{"formula": "RuNiGe4", "sg": "R-3m", "xc": "GGA-PBE", "volume of the unit cell (hexagonal axes, 18 atoms) [Å³]": 303.4, "volume per atom [Å³]": 16.86}
{"formula": "Cs3Li3Sb2", "sg": "R-3m", "xc": "MACE-MPA-0 (machine-learned potential)", "volume of the unit cell (hexagonal axes) [Å³]": 957.2, "number of formula units Z": 3, "volume per atom [Å³]": 39.88}
{"formula": "NaCdF3", "sg": "Pm-3m", "xc": "PET-MAD-S 1.6+D3(BJ) (machine-learned potential)", "volume of the unit cell (Z = 1) [Å³]": 81.15}
{"formula": "3C-silicon carbide", "sg": "F-43m", "xc": "optB86b-vdW", "volume of the unit cell [Å³]": 83.68, "number of formula units Z": 4}